Computed values

[r²SCAN] Mg2Ni12P7 [P-6]: plasma frequency ωp = 2.77 eV, √⟨v_F²⟩ = 2.30 ×10⁵ m/s, bulk resistivity × electron mean free path = 16.2 ×10⁻¹⁶ Ω m², lowest Drude plasma frequency = 2.37 eV, max. plasma freq. = 3.43 eV, resistivity × MFP along the best axis = 11.3 ×10⁻¹⁶ Ω m²
[r²SCAN] Sc2Mn3Ru [C2/m]: plasma frequency ωp = 3.06 eV, √⟨v_F²⟩ = 3.05 ×10⁵ m/s, bulk resistivity × electron mean free path = 17.7 ×10⁻¹⁶ Ω m², lowest Drude plasma frequency = 2.82 eV, max. plasma freq. = 3.39 eV, resistivity × MFP along the best axis = 13.6 ×10⁻¹⁶ Ω m²